Computed values

Ga₇N₃As₃Sb (space group Imm2, No. 44) by r2SCAN => cell volume (28 atoms) 503.1 Å³
TiRuGe (space group P4/nmm) by PBEsol => cell volume V (Z = 2) 94.43 Å³, volume per atom 15.74 Å³
NiPdAlGe₂ (space group P3m1, No. 156) by r2SCAN => volume of the conventional unit cell 76.95 Å³, number of formula units Z 1
MgAgInS₃ (space group Cm, No. 8) by r2SCAN => unit cell volume (Z = 2) 286.9 Å³
WNi5Zn4 (space group P4/mmm) by r2SCAN => volume of the unit cell 118.6 Å³, number of formula units Z 1
CaTl₂PbBr₆ (space group R3, No. 146) by HSE06 => cell volume V (hexagonal axes) 1135 Å³, number of formula units Z 3
TlIn₃S₄ (space group I4̄2m, No. 121) by optB86b-vdW => cell volume (16 atoms) 402.7 Å³
Hf₄CN₃ (space group Pm3̄m, No. 221) by MS2 => unit cell volume 92.64 Å³, number of atoms in the cell 8, volume per atom 11.58 Å³
Sb4Se3Te3 (space group Cm) by r2SCAN+D3(BJ) => unit cell volume 599.1 Å³, number of formula units Z 2
Ta₄NbP₅ (space group P6̄m2, No. 187) by PBEsol => unit cell volume (10 atoms) 155.0 Å³
Ba₂TiSnO₆ (space group P4/mmm, No. 123) by rigid-ion Morse (force field) => cell volume V 134.4 Å³, number of formula units Z 1
Sn₂MgO₃ (space group Cmme, No. 67) by LDA => unit cell volume 404.5 Å³, number of formula units Z 4
SnO₂ (space group C2/c, No. 15) by PBE => conventional cell volume 406.4 Å³, number of atoms in the cell 24
AuAl (space group R3̄m, No. 166) by LDA => unit cell volume (hexagonal axes, 6 atoms) 97.44 Å³
LuYTi₄Ge₂ (space group Amm2, No. 38) by r2SCAN => conventional cell volume 315.7 Å³, number of formula units Z 2, volume per atom 19.73 Å³
chalcopyrite CuGaTe₂ by r2SCAN+rVV10 => cell volume (16 atoms) 430.6 Å³